At the PET-MAD corrected by r2SCAN, by classical dynamics level, Cs2RbBiF6 (P21/c) (element: F, temperature: 800, vacancies: 0) (remark: an upper limit) shows a log10 of F's tracer diffusion coefficient (or its upper limit) at 800 K in the perfect crystal, in dynamics under a potential corrected by DFT of -7.33 cm²/s and a log ionic conductivity of F (or its upper limit) at 800 K in the perfect crystal of -2.58 log₁₀ of S/cm.